{"compound": "CoIr2Si6", "space_group": "P-3m1", "method": "PBE", "unit cell volume (9 atoms) [Å³]": 132.4}
{"compound": "RbKLiP", "space_group": "P63mc", "method": "LDA", "remark": "doubtful: it relaxed to a cell whose proportions differ from the given one's by over 8%", "unit cell volume [Å³]": 217.8, "number of atoms in the cell": 8, "volume per atom [Å³]": 27.23}
{"compound": "Ag2CS3", "space_group": "P21/m", "method": "r2SCAN+D3(BJ)", "unit-cell volume (Z = 2) [Å³]": 239.7}
{"compound": "LaScOSe2", "space_group": "Pnma", "method": "r2SCAN+rVV10", "cell volume (20 atoms) [Å³]": 431.6}
{"compound": "MgCoNi3O8", "space_group": "R-3m", "method": "r2SCAN+rVV10", "volume of the conventional unit cell (hexagonal axes, 39 atoms) [Å³]": 384.4}
{"compound": "In4AlP2Sb3", "space_group": "Imm2", "method": "PBEsol", "remark": "doubtful: it relaxed to a cell whose proportions differ from the given one's by over 8%", "unit cell volume [Å³]": 591.2, "number of formula units Z": 2, "volume per atom [Å³]": 29.56}
{"compound": "LiZrSe2", "space_group": "P-3m1", "method": "r2SCAN", "unit cell volume [Å³]": 80.91, "number of atoms in the cell": 4, "volume per atom [Å³]": 20.23}
{"compound": "Mg2Pd3Ga", "space_group": "Cmmm", "method": "r2SCAN", "volume of the conventional unit cell (24 atoms) [Å³]": 366.0, "volume per atom [Å³]": 15.25}
{"compound": "YMo2Si2C", "space_group": "P4/mmm", "method": "r2SCAN", "unit-cell volume (Z = 1) [Å³]": 93.36}
{"compound": "caesium tetrafluoroaluminate", "space_group": "I41/amd", "method": "HSE06", "volume of the unit cell (24 atoms) [Å³]": 562.8}
{"compound": "Mg6Ir2O9", "space_group": "P-31m", "method": "r2SCAN", "cell volume (Z = 1) [Å³]": 169.8}
{"compound": "KNaLaTaO5", "space_group": "P4/nmm", "method": "r2SCAN", "unit cell volume [Å³]": 278.5, "number of atoms in the cell": 18}
{"compound": "RbLiF2", "space_group": "C2/c", "method": "PET-OMat-S (machine-learned potential)", "unit cell volume [Å³]": 527.6, "number of formula units Z": 8, "volume per atom [Å³]": 16.49}
{"compound": "ZnIrF6", "space_group": "R-3", "method": "r2SCAN", "unit cell volume (hexagonal axes, Z = 3) [Å³]": 298.3}
{"compound": "Rb2CaSn3O8", "space_group": "R-3m", "method": "r2SCAN", "unit cell volume (hexagonal axes, 42 atoms) [Å³]": 727.4}
{"compound": "Cd3ZnSe4", "space_group": "Pmc21", "method": "PBEsol", "cell volume V [Å³]": 426.3, "number of formula units Z": 2}